DFT results

r²SCAN predicts that monoclinic C27 Hf18 O1 Ti9 (C2/m, #12) (spin-restricted) has a theoretical density of 10.31 g/cc, a cohesive energy of 7.67 eV per atom and an electronic density of states at the Fermi level N(E_F) of 0.179 per eV per atom.

r²SCAN predicts that orthorhombic Ca1 Ni2 O6 Pr1 (Pmn2₁, #31) has a theoretical density of 6.18 g/cc, an E_hull (compound itself excluded from the hull) of 32 meV per atom and an electronic density of states at the Fermi level N(E_F) of 0.16 per eV per atom.

r²SCAN predicts that Rh4In3Ga (P4/mmm) has a theoretical density of 10.90 g/cc, an E_hull (compound itself excluded from the hull) of 6 meV per atom, a cohesive energy of 4.54 eV per atom and an electronic density of states at the Fermi level N(E_F) of 0.29 per eV per atom.

r²SCAN gives W₇Al₃ metallic glass (remark: a learned potential made the glass; some cells are partly ordered) a mass per unit volume of 14.3 g/cc.

r²SCAN+rVV10 predicts that tetragonal beryllium telluride (P4/nmm, #129) has a theoretical density of 4.76 g/cc, an E_hull (compound itself excluded from the hull) of 137 meV per atom and a cohesive energy of 3.52 eV per atom. Experiment gives BeTe (F-43m) a cohesive energy of 661 kJ/mol (heats of formation). Experiment gives BeTe (zincblende, F-43m) a density of 5.09 g/cm³ (calculated density).

r²SCAN predicts that orthorhombic N2 Ti1 W1 (Imm2, #44) has a theoretical density of 10.98 g/cc and a cohesive energy of 6.71 eV per atom.

r²SCAN predicts that orthorhombic Co1 Mn1 Sn1 (Cmcm, #63) has a theoretical density of 8.31 g/cc, an E_hull (compound itself excluded from the hull) of 118 meV per atom, a cohesive energy of 3.76 eV per atom and an electronic density of states at the Fermi level N(E_F) of 0.37 per eV per atom. In experiments on Co1 Mn1 Sn1 (Ni2In type, P63/mmc), the density is 9.17 g/cm³ (295 K, X-ray density, X-ray powder diffraction).

r²SCAN gives Fe-B-Co metallic glass (13 at.% B and 10 at.% Co, balance Fe) (remark: a learned potential made the glass) a density (d) of 7.554 g/cc, a mean coordination number of 12.425, an avg. bond length of 2.511 angstrom and an E_form of 0.060 eV per atom.

PBEsol predicts that tetragonal Ga2 Ge1 Se1 (I-42d, #122) has a theoretical density of 5.12 g/cc and an E_hull (compound itself excluded from the hull) of 13 meV per atom.

r²SCAN gives triclinic Ba13 Nb14 O42 (P-1, #2) a theoretical density of 6.53 g/cc, an E_hull (compound itself excluded from the hull) of 0 meV per atom, a cohesive energy of 6.54 eV per atom and an electronic density of states at the Fermi level N(E_F) of 0.24 per eV per atom.

r²SCAN gives orthorhombic aluminium monoxycarbide (Pna2₁, #33) a theoretical density of 3.06 g/cc, an E_hull (compound itself excluded from the hull) of 82 meV per atom and a cohesive energy of 5.84 eV per atom. When Al2CO (wurtzite, P63mc) is measured, the density is 3.09 g/cm³ (X-ray density).

r²SCAN+rVV10 predicts that rhombohedral Cu1 Sb3 Sn2 (R3m, #160) has a theoretical density of 7.17 g/cc, an E_hull (compound itself excluded from the hull) of 103 meV per atom, a cohesive energy of 3.15 eV per atom and an electronic density of states at the Fermi level N(E_F) of 0.44 per eV per atom.